Compound & Space group & System & Theory & Remark & Result \\
\hline
Sr2GdRuO6 & C2/m & - & r2SCAN & - & average spin moment per Gd atom including induced moments 6.96 Bohr magnetons; average spin moment per Ru atom including induced moments 2.89 Bohr magnetons \\
tetragonal Ca$_2$MgSi$_2$ & P4/mbm, tetragonal & - & r2SCAN & - & unscreened Drude ħω_p 3.20 eV; minimum unscreened plasma energy over polarizations 2.99 eV; lowest volume plasmon energy E$_p$ 13.47 eV; solar absorptance of an opaque sample 56 %; visible light transmittance of a 10 nm film 41 %; width of the photon-energy range with hyperbolic dispersion 0.00 eV \\
trigonal W$_2$TiSiC$_4$ & P3m1, trigonal & - & r2SCAN & - & lattice parameter along the a axis 3.203 Å; unit-cell edge length c 11.01 Å; density ρ 8.346 g/cc; mean NN distance 1.957 Å; minimum first-shell coordination distance d$_{min}$ of W 1.971 Å; longest W–neighbour distance in the first coordination sphere 2.058 Å \\
monoclinic Ga$_4$SnS$_7$ & Pc, monoclinic & vacant sulfur site, Wyckoff position 2a (0.36, 0.42, 0.69) & DD-RSH-CAM & further charges may be stable & ε(2+/0) − E$_v$ 1.21 eV; E$_c$ − ε(2+/0) 2.57 eV; ε(0/2-) − E$_v$ 2.95 eV; E$_c$ − ε(0/2-) 0.83 eV \\
monoclinic K$_2$CePaSe$_4$ & P2/m, monoclinic & - & r2SCAN+rVV10 & - & net magnetization 0.38 μB per atom \\
PbAs2O4 & P21/c & at 300 K & r2SCAN & - & single-grain lattice thermal conductivity κ$_l$ (a axis, 100 nm grain) 0.89 W/m·K; grain-interior phonon thermal conductivity parallel to b at 100 nm grain size 0.76 W/m·K; intragrain lattice thermal conductivity along c for a grain size of 100 nm 0.91 W/m·K \\
rhombohedral VB$_3$ & R$\bar{3}$m, rhombohedral & - & HSE06 & doubtful: it includes the strain energy of another functional's geometry & formation energy -0.56 eV/atom \\
wurtzite AlN & P6$_3$mc, hexagonal & complex formed by a nitrogen self-interstitial and substitutional sulfur on the nitrogen site & HSE06 & S_N–N_i(+4) has rearranged away from the named sites; S_N–N_i(+4) may not be converged & metastable ε(4+/3+) − E$_v$ 1.61 eV; metastable E$_c$ − ε(4+/3+) 3.98 eV \\
cubic RbSrMgIn & F$\bar{4}$3m, cubic & lattice parameters set to BaSrMgIn values & optB86b-vdW & - & density of states N(E) averaged over approximately E$_F$ ± 0.2 eV 0.931 states/eV per atom; mean Fermi velocity ⟨v$_F$⟩ 3.979 10⁵ m/s \\
cubic MgNiCuSn & F$\bar{4}$3m, cubic & - & r2SCAN & - & formation energy -0.14 eV/atom \\
trigonal CaRhIrP$_2$ & P3$_2$21, trigonal & - & r2SCAN & - & 4d orbital population per Rh atom (occupied states) 8.3; DOS-weighted average of E − E$_{VBM}$ over occupied Rh 4d states -3.34 eV; 5d orbital population per Ir atom (occupied states) 8.1; DOS-weighted average of E − E$_{VBM}$ over occupied Ir 5d states -3.80 eV; 3p orbital population per P atom (occupied states) 3.7; DOS-weighted average of E − E$_{VBM}$ over occupied P 3p states -4.72 eV \\
monoclinic BiInS$_2$ & P2$_1$/m, monoclinic & - & r2SCAN+rVV10 shifted to the HSE06 gap & - & n$_∞$ 3.47; electronic contribution to the dielectric constant 12.1; n at 589 nm 3.73; long-wavelength Δn 1.029; birefringence at a wavelength of 589 nm 0.099; direct absorption onset at α = 1 μm⁻¹ 0.91 eV \\
LiCdBO3 & P-6 & at 300 K & r2SCAN & - & median free path ℓ of the phonons that carry heat 40 nm; median v$_g$ of heat-carrying phonons 2.9 km/s; κ-weighted median phonon relaxation time 14 ps \\
Ni9Ge2Sb & P4/mmm & - & r2SCAN & - & σ$_{abs}$/V for a small spherical nanoparticle in water at λ = 400–700 nm 19 μm²/μm³; σ$_{abs}$/V for a small spherical nanoparticle in water at λ = 700–1350 nm 2.5 μm²/μm³ \\
LaCu0.625Ga0.375O3 & R-3c & random alloy & r2SCAN & - & enthalpy of mixing 15.4 meV/atom; alloy interaction parameter 0.328 eV per shared site; net spin magnetic moment per atom 0.00 μB per atom; density ρ 7.20 g/cc; volume expansion relative to Vegard's rule 0.5 % \\
orthorhombic CsLiTiSe$_3$ & Cmcm, orthorhombic & - & r2SCAN+rVV10 & - & shortest Ti–Se distance 2.30 Å; shortest Li–Se distance 2.54 Å; shortest Cs–Se distance 3.52 Å \\
LiF (100) (Fm$\bar{3}$m) on a Li$_2$S (110) (Fm$\bar{3}$m) substrate, fit 3 & - & - & r2SCAN+rVV10 & - & ideal work of separation 0.333 J m-2; shortest film–substrate distance 2.25 Å; interfacial dipole -1.28 eV \\
monoclinic Sr$_3$Si$_4$P$_6$ & P2$_1$/m, monoclinic & - & r2SCAN & - & theoretical E$_{gap}$ 0.80 eV \\
tetragonal In$_7$P$_2$As$_2$Sb$_3$ & I$\bar{4}$m2, tetragonal & - & r2SCAN & - & volume per atom 30.4 A^3/atom \\
monoclinic GdHO$_2$ & P2$_1$/m, monoclinic & - & HSEsol & - & maximum site-projected spin moment 6.867 Bohr magnetons \\
tetragonal CdAl$_2$Te$_4$ & P$\bar{4}$2m, tetragonal & lattice parameters set to ZnAl$_2$Te$_4$ values & LDA & - & shear modulus (VRH average) 19.65 GPa; isotropic Young's modulus in the Voigt–Reuss–Hill (VRH) scheme 52.03 GPa; C11 68.11 GPa; C12 48.11 GPa; C13 37.89 GPa \\
monoclinic Mg$_3$GaAlN$_4$ & Cc, monoclinic & neutral vacant magnesium site (site 1 of 3), 36-atom supercell, elemental reference states & BEEF-vdW & doubtful: it includes the strain energy of another functional's geometry & energy of formation 3.34 eV \\
Fm-3m LaSb(100) on F-43m NbFeSb(110) & - & - & r2SCAN+rVV10 with HSE06 band edges & this method failed a lab check: a barrier's change between two metals on one substrate & electron Schottky barrier 0.50 eV; hole Schottky barrier 0.76 eV \\
monoclinic PtSnSb & P2$_1$/c, monoclinic & - & r2SCAN & - & σ$_{abs}$/V for a small spherical nanoparticle in water at λ = 400–700 nm 9.6 μm²/μm³; σ$_{abs}$/V for a small spherical nanoparticle in water at λ = 700–1350 nm 6.3 μm²/μm³ \\
zinc-blende Si$_{0.5}$Ge$_{0.5}$ & - & complex formed by a fluorine interstitial and a vacant silicon site, ordered alloy & HSE06 & v_Si–F_i(-2) can rearrange into a lower defect & net magnetic moment of the defect with charge -2 1 Bohr magnetons \\
monoclinic SrTi(PO$_4$)$_2$ & C2/c, monoclinic & n-type conduction & HSE06 with spin–orbit coupling & - & thermopower at 900 K for a doping level of 1e+18 cm⁻³ -807 μV K⁻¹; thermopower at 900 K for a doping level of 1e+19 cm⁻³ -608 μV K⁻¹; thermopower at 900 K for a doping level of 1e+20 cm⁻³ -410 μV K⁻¹; thermopower at 900 K for a doping level of 1e+21 cm⁻³ -208 μV K⁻¹ \\
tetragonal Sc$_2$MgPt$_4$Al & P4/mmm, tetragonal & - & r2SCAN & - & magnesium electric field gradient (V$_{zz}$) 0.71 ×10²¹ V/m²; quadrupole asymmetry parameter for magnesium 0.00; unsigned quadrupole coupling constant (QCC) of Mg 3.40 MHz; position of the highest-frequency peak in the magnesium NQR spectrum 1.02 MHz; aluminum electric field gradient (V$_{zz}$) -0.18 ×10²¹ V/m²; quadrupole asymmetry parameter for aluminum 0.00 \\
monoclinic Ta$_4$OTe$_9$I$_4$ & C2/c, monoclinic & - & r2SCAN+rVV10 & - & theoretical E$_{gap}$ 0.61 eV \\
tetragonal Fe$_2$NiAu & P4/mmm, tetragonal & - & r2SCAN & metallic, and in good metals electrons carry most of the heat & K/G 2.21; speed of sound (longitudinal) 4.96 km/s; transverse wave speed c$_T$ 2.63 km/s; average acoustic velocity 2.94 km/s; Debye temperature θ$_D$ 372 K; minimum phonon thermal conductivity 1.0 W/m·K \\
Zr$_5$Al$_3$C (10$\bar{1}$0) (P6$_3$/mcm) on a Bi$_2$Al$_4$O$_9$ (100) (Pbam) substrate & - & - & r2SCAN+rVV10 with HSE06 band edges & this method failed a lab check: a barrier's change between two metals on one substrate & electron Schottky barrier 0.283 eV; hole Schottky barrier 3.58 eV \\
sillenite Bi$_{12}$SiO$_{20}$ & - & - & r2SCAN & - & formation energy -1.47 eV/atom \\
BaLa2PtO5 & P4/mbm & at 300 K & r2SCAN & - & a-axis phonon thermal conductivity κ$_{ph}$ 2.5 W/m·K; κ$_L$ along b 2.5 W/m·K; lattice thermal conductivity along the c axis 2.8 W/m·K \\